DFT results

Compound, Symmetry, Functional, Result
monoclinic La2YScBi4, "P2/m, #10", r²SCAN+rVV10, "electrons per atom (filled shells, La 5d) 2.0; electrons per atom (filled shells, La 4f) 0.2; band centre from the Fermi level (filled shells, La 4f) -1.33 eV; electrons per atom (filled shells, Y 4d) 1.9; electrons per atom (filled shells, Sc 3d) 1.7; band centre from the Fermi level (filled shells, Sc 3d) -1.74 eV"
hexagonal Ba3ZnIr2O9, "P63/mmc, #194", r2SCAN, "electrons per atom (filled shells, Ba 5p) 5.9; band centre from the valence band top (filled shells, Ba 5p) -11.70 eV; electrons per atom (filled shells, Zn 3d) 9.9; band centre from the valence band top (filled shells, Zn 3d) -5.67 eV; electrons per atom (filled shells, Ir 5d) 6.4; band centre from the valence band top (filled shells, Ir 5d) -4.68 eV"
orthorhombic IrPSe, "Pca21, #29", r2SCAN, "electrons per atom (filled shells, Ir 5d) 7.9; band centre from the valence band top (filled shells, Ir 5d) -2.69 eV; electrons per atom (filled shells, P 3p) 3.3; band centre from the valence band top (filled shells, P 3p) -3.92 eV; electrons per atom (filled shells, Se 4p) 4.3; band centre from the valence band top (filled shells, Se 4p) -3.92 eV"
monoclinic Li2Sr4Al2Ta2ON8, "P21/c, #14", r2SCAN, "electrons per atom (filled shells, Al 3p) 0.9; band centre from the valence band top (filled shells, Al 3p) -3.15 eV; electrons per atom (filled shells, Ta 5d) 3.0; band centre from the valence band top (filled shells, Ta 5d) -2.90 eV; electrons per atom (filled shells, O 2p) 5.4; band centre from the valence band top (filled shells, O 2p) -1.96 eV"
trigonal ordered ZrAs0.75P0.25, "P-3m1, #164", r2SCAN, "electrons per atom (filled shells, Zr 4d) 3.1; band centre from the Fermi level (filled shells, Zr 4d) -3.07 eV; electrons per atom (filled shells, As 4s) 1.5; band centre from the Fermi level (filled shells, As 4s) -11.57 eV; electrons per atom (filled shells, As 4p) 3.8; band centre from the Fermi level (filled shells, As 4p) -3.62 eV"
orthorhombic MnAl2, "Cmmm, #65", r2SCAN, "electrons per atom (filled shells, Mn 3d) 5.8; band centre from the Fermi level (filled shells, Mn 3d) -2.78 eV; electrons per atom (filled shells, Al 3p) 2.4; band centre from the Fermi level (filled shells, Al 3p) -4.29 eV"
monoclinic Ba3ScGa2O8, "C2/m, #12", r2SCAN, "electrons per atom (filled shells, Ga 4p) 0.8; band centre from the valence band top (filled shells, Ga 4p) -2.77 eV; electrons per atom (filled shells, O 2p) 5.1; band centre from the valence band top (filled shells, O 2p) -1.56 eV"
Zr2RhPt3Si4, P-4m2, r2SCAN, "electrons per atom (filled shells, Si 3p) 2.9; band centre from the Fermi level (filled shells, Si 3p) -4.66 eV"
triclinic YAsSe4, "P-1, #2", r²SCAN+rVV10, "electrons per atom (filled shells, Y 4d) 1.7; electrons per atom (filled shells, As 4s) 1.5; band centre from the valence band top (filled shells, As 4s) -12.44 eV; electrons per atom (filled shells, As 4p) 2.9; electrons per atom (filled shells, Se 4p) 4.4; band centre from the valence band top (filled shells, Se 4p) -2.17 eV"
hexagonal Hf3C2P, "P63/mmc, #194", r2SCAN, "electrons per atom (filled shells, Hf 5d) 2.9; electrons per atom (filled shells, C 2p) 3.4; band centre from the Fermi level (filled shells, C 2p) -3.32 eV; electrons per atom (filled shells, P 3p) 3.8; band centre from the Fermi level (filled shells, P 3p) -3.37 eV"
cubic La3CoBi, "Pm-3m, #221", r²SCAN+rVV10, "electrons per atom (filled shells, La 5d) 2.2; band centre from the Fermi level (filled shells, La 5d) -2.16 eV; electrons per atom (filled shells, La 4f) 0.2; band centre from the Fermi level (filled shells, La 4f) -1.69 eV; electrons per atom (filled shells, Co 3d) 7.9; band centre from the Fermi level (filled shells, Co 3d) -2.47 eV"
Sn7Te10, R-3m, r²SCAN+rVV10, "electrons per atom (filled shells, Sn 5s) 1.7; band centre from the Fermi level (filled shells, Sn 5s) -6.82 eV; electrons per atom (filled shells, Sn 5p) 2.2; electrons per atom (filled shells, Te 5s) 1.8; band centre from the Fermi level (filled shells, Te 5s) -11.26 eV; electrons per atom (filled shells, Te 5p) 4.2"
tetragonal CaNiRuGe2, "I-4m2, #119", r2SCAN, "electrons per atom (filled shells, Ni 3d) 8.9; band centre from the Fermi level (filled shells, Ni 3d) -2.20 eV; electrons per atom (filled shells, Ru 4d) 7.6; band centre from the Fermi level (filled shells, Ru 4d) -2.58 eV; electrons per atom (filled shells, Ge 4s) 1.5; band centre from the Fermi level (filled shells, Ge 4s) -9.26 eV"
hexagonal Cs5CaNi4F15, "P63/mmc, #194", r²SCAN+U, "electrons per atom (filled shells, Cs 5p) 6.0; band centre from the valence band top (filled shells, Cs 5p) -5.43 eV; electrons per atom (filled shells, Ni 3d) 8.2; band centre from the valence band top (filled shells, Ni 3d) -1.62 eV; electrons per atom (filled shells, F 2p) 5.8; band centre from the valence band top (filled shells, F 2p) -2.39 eV"
tetragonal RaFe2S4, "I4/m, #87", r2SCAN, "electrons per atom (filled shells, Fe 3d) 6.3; band centre from the valence band top (filled shells, Fe 3d) -3.51 eV; electrons per atom (filled shells, S 3p) 4.9; band centre from the valence band top (filled shells, S 3p) -2.63 eV"
tetragonal Au14InSn, "P4/mmm, #123", r2SCAN, "electrons per atom (filled shells, Au 5d) 9.7; band centre from the Fermi level (filled shells, Au 5d) -4.49 eV; electrons per atom (filled shells, In 5s) 1.4; band centre from the Fermi level (filled shells, In 5s) -6.33 eV; electrons per atom (filled shells, In 5p) 2.4; band centre from the Fermi level (filled shells, In 5p) -4.40 eV"
hexagonal La3AgGa3Ge2, "P-62m, #189", r2SCAN, "electrons per atom (filled shells, La 5d) 2.2; band centre from the Fermi level (filled shells, La 5d) -2.37 eV; electrons per atom (filled shells, La 4f) 0.2; band centre from the Fermi level (filled shells, La 4f) -1.75 eV; electrons per atom (filled shells, Ag 4d) 9.6; band centre from the Fermi level (filled shells, Ag 4d) -5.53 eV"
orthorhombic Ni3RuSi2, "Pmc21, #26", r2SCAN, "electrons per atom (filled shells, Ni 3d) 8.9; band centre from the Fermi level (filled shells, Ni 3d) -2.17 eV; electrons per atom (filled shells, Ru 4d) 7.5; band centre from the Fermi level (filled shells, Ru 4d) -2.81 eV; electrons per atom (filled shells, Si 3p) 2.9; band centre from the Fermi level (filled shells, Si 3p) -4.61 eV"
tetragonal K2AsOF5, "I4mm, #107", r2SCAN, "electrons per atom (filled shells, K 3p) 6.0; band centre from the valence band top (filled shells, K 3p) -11.03 eV; electrons per atom (filled shells, As 4s) 0.6; band centre from the valence band top (filled shells, As 4s) -9.67 eV; electrons per atom (filled shells, As 4p) 1.0; band centre from the valence band top (filled shells, As 4p) -5.97 eV"
C14H21NO3, P21, r²SCAN+rVV10, "electrons per atom (filled shells, N 2p) 4.0; band centre from the valence band top (filled shells, N 2p) -7.08 eV"
tetragonal CrNiRh6, "P4/mmm, #123", r2SCAN, "electrons per atom (filled shells, Cr 3d) 4.9; band centre from the Fermi level (filled shells, Cr 3d) -2.39 eV; electrons per atom (filled shells, Ni 3d) 8.7; band centre from the Fermi level (filled shells, Ni 3d) -2.18 eV; electrons per atom (filled shells, Rh 4d) 8.2; band centre from the Fermi level (filled shells, Rh 4d) -3.09 eV"
K2AgZnCl5, Cmc21, r²SCAN+rVV10, "electrons per atom (filled shells, Cl 3p) 5.7; band centre from the valence band top (filled shells, Cl 3p) -2.62 eV"
tetragonal Ti2AuZn, "P4/mmm, #123", r2SCAN, "electrons per atom (filled shells, Ti 3d) 3.0; band centre from the Fermi level (filled shells, Ti 3d) -1.53 eV; electrons per atom (filled shells, Au 5d) 9.5; band centre from the Fermi level (filled shells, Au 5d) -5.33 eV; electrons per atom (filled shells, Zn 3d) 9.9; band centre from the Fermi level (filled shells, Zn 3d) -7.29 eV"
orthorhombic La4GaSnO, "Cmcm, #63", r2SCAN, "electrons per atom (filled shells, Ga 4p) 2.3; band centre from the Fermi level (filled shells, Ga 4p) -1.21 eV; electrons per atom (filled shells, Sn 5s) 1.4; band centre from the Fermi level (filled shells, Sn 5s) -7.11 eV; electrons per atom (filled shells, Sn 5p) 3.1; band centre from the Fermi level (filled shells, Sn 5p) -1.72 eV"